DFT results

DFT (r2SCAN) run on Te2SO7 (Pmn21) finished: incompressibility = 30 GPa
DFT (r2SCAN) run on Zr4InSi (P4/mcc) finished: incompressibility = 113 GPa
DFT (r2SCAN) run on SrCa6Ir (C2/c) finished: incompressibility = 16 GPa
DFT (r2SCAN) run on AgInF6 (R-3) finished: incompressibility = 32 GPa
r2SCAN+U run on Y3MoO6 (R-3) finished: incompressibility = 159 GPa
r2SCAN+rVV10 run on Ac4P3S (Cmmm) finished: incompressibility = 74 GPa
DFT (r2SCAN) run on BaZn3 (Pmmn) finished: incompressibility = 40 GPa
DFT (r2SCAN) run on V3Sb (Pm-3m) finished: incompressibility = 179 GPa
DFT (r2SCAN) run on CrNi12Al3 (P4/mmm) finished: incompressibility = 201 GPa
DFT (r2SCAN) run on V3Cr3B8 (Pmm2) finished: incompressibility = 275 GPa
DFT (r2SCAN) run on Y4Co3Ga (Pmm2) finished: incompressibility = 62 GPa
DFT (r2SCAN) run on Mg4PtCu2 (R-3m) finished: incompressibility = 71 GPa